| Crystal | Space group | Case | Theory | Remark | Highest zone-center phonon [cm-1] |
|---|---|---|---|---|---|
| A15 V3Ir | Pm-3n, cubic | [001], [110] shear strain component = +2.25% | PET-OMat-S (machine-learned potential) | doubtful: the differences between the cells may be largely numerical noise or rounding; without LO-TO splitting | 332 |